formula  space group  theory  remark  result
h-HoMnO3  -  HSEsol  -  conventional cell volume 356.4 Å³; number of formula units Z 6; volume per atom 11.88 Å³
cadmium aluminum oxide (CdAl4O7)  C2/c  r²SCAN  -  unit cell volume (Z = 4) 584.2 Å³; volume per atom 12.17 Å³
Hf-Ti-Pt compound Hf2Ti3Pt  R-3m  PBEsol  -  cell volume V (hexagonal axes, Z = 3) 318.6 Å³
Na2BiCrF8  Cmmm  r2SCAN+U  -  unit-cell volume 343.2 Å³; number of formula units Z 2; volume per atom 14.30 Å³
Co-Cu-Al compound CoCuAl  P3m1  EAM (force field)  doubtful: it relaxed to a cell whose proportions differ from the given one's by over 8%  conventional cell volume (3 atoms) 39.31 Å³
MgOsH8  I-4  r²SCAN  -  conventional cell volume 156.8 Å³; number of atoms in the cell 20
Nb2SnMoSe8  Pmm2  rev-vdW-DF2  -  volume of the conventional unit cell (Z = 1) 272.5 Å³; volume per atom 22.71 Å³
AgZn2  P63/mmc  LDA  -  volume of the conventional unit cell 170.0 Å³; number of atoms in the cell 12
RbTbS2  R-3m  r2SCAN+rVV10  -  cell volume (hexagonal axes) 326.0 Å³; number of atoms in the cell 12; volume per atom 27.17 Å³
AgBF4  Cmcm  PBEsol  -  conventional cell volume 324.0 Å³; number of formula units Z 4
strontium lanthanum rhenium nitride (SrLaReN4)  P21/m  r²SCAN  -  cell volume V 245.8 Å³; number of formula units Z 2
potassium actinium telluride (KAcTe2)  R-3m  HSE06  -  volume of the unit cell (hexagonal axes, 12 atoms) 500.9 Å³; volume per atom 41.74 Å³